Simulation summary

W7Cr in C2/m
functional: PET-OMat-S (machine-learned potential)
cell volume V: 250.8 Å³
number of atoms in the cell: 16

antifluorite dimagnesium silicide
functional: HSE06 hybrid DFT
unit-cell volume (Z = 4): 254.5 Å³

Tm4Pt3 in R-3
functional: r2SCAN meta-GGA
unit-cell volume (hexagonal axes): 927.4 Å³
number of formula units Z: 6

CsMnOsO6 in P-31m
functional: CHGNet 0.3.0 (machine-learned potential)
unit cell volume: 313.4 Å³
number of formula units Z: 2

LiCuGa2Se2S2 in C2
functional: rev-vdW-DF2
cell volume V: 340.0 Å³
number of atoms in the cell: 16

RuNi2Ag in R-3m
functional: HSE06 hybrid DFT
cell volume (hexagonal axes): 155.9 Å³
number of formula units Z: 3

ThCu2 in P6/mmm
functional: r2SCAN meta-GGA
unit cell volume (3 atoms): 57.57 Å³

YNi4GaAl2 in R-3m
functional: r2SCAN meta-GGA
conventional cell volume (hexagonal axes): 343.5 Å³
number of atoms in the cell: 24

CH7Ga3O in P-1
functional: r2SCAN+D3(BJ)
conventional cell volume (Z = 2): 353.7 Å³

Cd2ZnSe3 in I-4m2
functional: DFT-LDA
cell volume (Z = 2): 300.6 Å³
volume per atom: 25.05 Å³

WMoIr2Co4 in Amm2
functional: MACE-MPA-0 (machine-learned potential)
unit cell volume (16 atoms): 204.1 Å³

Ba15Be4O12Te7 in R-3m
functional: r2SCAN meta-GGA
volume of the unit cell (hexagonal axes, 114 atoms): 3282 Å³

Li3W2N4 in R-3m
functional: r2SCAN meta-GGA
conventional cell volume (hexagonal axes, Z = 3): 246.5 Å³

La2Pt4Sn3Ge in P-4m2
functional: r2SCAN meta-GGA
cell volume V (10 atoms): 220.3 Å³
volume per atom: 22.03 Å³

Au2CuAlTe4 in Aem2
functional: r2SCAN meta-GGA
unit-cell volume (Z = 4): 915.1 Å³

NaBa3O2 in Pmmn
functional: r2SCAN meta-GGA
unit cell volume (Z = 2): 493.0 Å³

Tl2ZnF4 in I4/mmm
functional: DFT-LDA
conventional cell volume (Z = 2): 220.9 Å³

half-Heusler MgPtSb
functional: HISS
unit-cell volume: 245.5 Å³
number of atoms in the cell: 12
volume per atom: 20.46 Å³

SrZn2O3 in Immm
functional: r2SCAN meta-GGA
volume of the unit cell: 148.6 Å³
number of atoms in the cell: 12

Na4SiCN4 in C2/m
functional: SevenNet-0 (machine-learned potential)
remark: doubtful
conventional cell volume (Z = 2): 298.4 Å³
volume per atom: 14.92 Å³

SrMnPu2N4 in Cmcm
functional: r2SCAN meta-GGA
unit cell volume: 485.4 Å³
number of formula units Z: 4

Sn2PbP2Se6 in P-3
functional: DFT (PBEsol)
unit cell volume (11 atoms): 298.0 Å³

AgAsO3 in C2/c
functional: DFT (PBE)
conventional cell volume: 634.3 Å³
number of atoms in the cell: 40

Pd2ZnIn in P4/mmm
functional: r2SCAN meta-GGA
volume of the unit cell (Z = 1): 62.72 Å³

TiMo5Sb2 in P-4m2
functional: r2SCAN meta-GGA
cell volume V (8 atoms): 131.8 Å³

Ti2Al2WRu3 in P4mm
functional: SevenNet-0 (machine-learned potential)
cell volume: 117.3 Å³
number of atoms in the cell: 8

NbMnC2 in R-3m
functional: r2SCAN meta-GGA
volume of the unit cell (hexagonal axes): 119.8 Å³
number of atoms in the cell: 12

pyrite-type silicon(IV) oxide in Pa-3
functional: r2SCAN0
volume of the conventional unit cell (Z = 4): 85.68 Å³
volume per atom: 7.140 Å³

MgPt2Ge in Pnma
functional: r2SCAN+rVV10
unit-cell volume (16 atoms): 261.6 Å³

ScRuNiAl in F-43m
functional: PET-OMat-S (machine-learned potential)
cell volume V: 230.5 Å³
number of formula units Z: 4

L12 Ni3Pd
functional: r2SCAN meta-GGA
volume of the unit cell (Z = 1): 46.96 Å³

LaCoSb in I41md
functional: OFR2
volume of the conventional unit cell (Z = 4): 276.7 Å³